Calculated properties

[HSE06 hybrid DFT] ZrVO4 (I41md): ε_inf = 5.73, index of refraction (n) = 2.39, optical birefringence = 0.148, reflectance in the transparent region below the gap = 0.169, electronic polarizability = 9.95 Å³ per formula unit
[HSE06 hybrid DFT] zeta-niobia, niobium self-interstitial (remark: further charges may be stable): emission linewidth at 300 K for hole capture by the +4 charge state = 0.70 eV
[r2SCAN+DMFT at 600 K with a fixed double counting] Ti₃MnFe₄Co₄AlSi₃ (Fm3̄m), double counting: fixed, kelvin: 600: DMFT magnetic-ion character of the band-edge states (lesser of the two edge values, 0 if there is no gap or a broad band defines it) = 0.00 %
[r2SCAN with HSE06 band edges] α-Al2O3 (R-3c), interstitial Al, in the growth that favours it most (remark: further charges may be stable): formation energy at the VBM for charge state +3 = -9.20 eV, formation energy at the VBM for charge state +2 = -2.27 eV, formation energy at the VBM for charge state +1 = 4.21 eV
[r2SCAN meta-GGA] Ba-Pt-Al compound BaPt₂Al₉ (I4₁/amd): DOS at the Fermi level (SOC included) = 0.33 per eV per atom
[HSE06 hybrid DFT] cesium plutonium bromide (Cs₃PuBr₇) (Cm): calculated lowest direct bandgap = 1.81 eV
[HSE06+SOC] junction between Al₀.₃₁₂₅Ga₀.₆₈₇₅Sb and In₀.₂₅Al₀.₇₅As₀.₃₇₅Sb₀.₆₂₅ grown on GaSb(001): barrier height for electrons going from Al₀.₃₁₂₅Ga₀.₆₈₇₅Sb to In₀.₂₅Al₀.₇₅As₀.₃₇₅Sb₀.₆₂₅ = 0.040 eV, barrier height for holes going from Al₀.₃₁₂₅Ga₀.₆₈₇₅Sb to In₀.₂₅Al₀.₇₅As₀.₃₇₅Sb₀.₆₂₅ = 0.375 eV, calculated Eg(Al₀.₃₁₂₅Ga₀.₆₈₇₅Sb) = 0.984 eV, calculated Eg(In₀.₂₅Al₀.₇₅As₀.₃₇₅Sb₀.₆₂₅) = 1.398 eV
[r2SCAN meta-GGA] Zr-Ga compound ZrGa₂ (I4₁/amd): average Bader volume per Zr atom = 15.3 Å^3, average Bader volume per Ga atom = 18.9 Å^3